Computed values

monoclinic K3AcSb2Se6 [No. 12] was studied in r2SCAN+rVV10, where its conventional cell volume equals 734.2 Å³ and its number of atoms in the cell equals 24. monoclinic Nb2Co4Zn3 [No. 12] was studied in DFT (r2SCAN), where its conventional cell volume equals 237.2 Å³ and its number of formula units Z equals 2. orthorhombic BaTiF6 (barium hexafluorotitanate) [No. 67] was studied in DFT-PBEsol, where its conventional cell volume equals 437.1 Å³ and its number of atoms in the cell equals 32. Within r2SCANh, antiperovskite Mg3SbN is found to have a conventional cell volume (5 atoms) of 81.50 Å³ and a volume per atom of 16.30 Å³. Within DFT (r2SCAN), periclase (magnesium oxide) is found to have a conventional cell volume (8 atoms) of 73.83 Å³. Within r2SCAN+D3(BJ), rhombohedral LiSr3NbO6 [No. 167] is found to have a conventional cell volume (hexagonal axes, 66 atoms) of 917.5 Å³ and a volume per atom of 13.90 Å³. Within PET-OMat-S (machine-learned potential), trigonal SnPb5S6 [No. 162] is found to have a conventional cell volume of 325.3 Å³ and a number of atoms in the cell of 12. orthorhombic Ti3Sn was studied in MS-B86bl, where its conventional cell volume (Z = 4) equals 285.9 Å³. orthorhombic Zr3S [No. 63] was studied in DFT (r2SCAN), where its conventional cell volume (Z = 4) equals 313.0 Å³. Within DFT (r2SCAN), MnNi2CuN [P4/mmm] (remark: not the ground state) is found to have a conventional cell volume of 53.95 Å³, a number of atoms in the cell of 5 and a volume per atom of 10.79 Å³. strontium carbide-II [No. 15] was studied in DFT (LDA), where its conventional cell volume equals 217.5 Å³ and its number of formula units Z equals 4. Within rigid-ion Morse (force field), MgZnSiGeO6 [R3] is found to have a conventional cell volume (hexagonal axes, 30 atoms) of 284.8 Å³. rock-salt cadmium sulfide [No. 225] was studied in DFT (LDA), where its conventional cell volume (Z = 4) equals 152.5 Å³. monoclinic Ga5N2PAs2 [No. 8] was studied in optB88-vdW, where its conventional cell volume (20 atoms) equals 358.4 Å³. Within DFT (r2SCAN), orthorhombic MoSi3 [No. 51] is found to have a conventional cell volume of 1242 Å³, a number of atoms in the cell of 80 and a volume per atom of 15.53 Å³. trigonal GeSi11 [No. 156] was studied in DFT-PBEsol, where its conventional cell volume equals 242.9 Å³ and its number of atoms in the cell equals 12. Within optB88-vdW, monoclinic MgZnO2 [No. 8] is found to have a conventional cell volume (24 atoms) of 294.4 Å³ and a volume per atom of 12.27 Å³. B1 lithium chloride was studied in PET-OMAD-S (machine-learned potential), where its conventional cell volume (Z = 4) equals 129.9 Å³. Within MACE-MPA-0 (machine-learned potential), α-uranium disilicide is found to have a conventional cell volume of 215.2 Å³ and a number of atoms in the cell of 12. tetragonal Al3BP4O16 [No. 82] was studied in DFT (r2SCAN), where its conventional cell volume (Z = 2) equals 659.0 Å³. α-CsPbI3 [Pm-3m] was studied in DFT-PBE, where its conventional cell volume (Z = 1) equals 267.2 Å³. Within PBE+U, monoclinic KNa7Ni2O6 [No. 12] is found to have a conventional cell volume of 510.1 Å³ and a number of formula units Z of 2. Within DFT (r2SCAN), triclinic Ca4ZrN4 [No. 2] is found to have a conventional cell volume (18 atoms) of 305.3 Å³ and a volume per atom of 16.96 Å³. rhombohedral U2PS [No. 166] was studied in DFT (r2SCAN), where its conventional cell volume (hexagonal axes, Z = 3) equals 270.0 Å³.